First-principles data

We ran r2SCAN+rVV10 on the 121Sb Mössbauer spectrum of RbTlSb [#12] and found that its Sb isomer shift relative to InSb is -0.73 mm/s, its Sb quadrupole interaction eQV_zz is -12.78 mm/s, its electric field gradient V_zz at Sb is 29.2 ×10²¹ V/m² and its EFG asymmetry parameter η at the Sb site is 0.50.
We ran r2SCAN shifted to the HSE06 gap on Cu2MnSnSe3S [Cm] and found that its refractive index n at 21° from [100] (λ = 589 nm) is 3.01, its refractive index at 589 nm for light polarized at 10° to b is 3.09 and its refractive index at 54° from [001] at a wavelength of 589 nm is 3.46.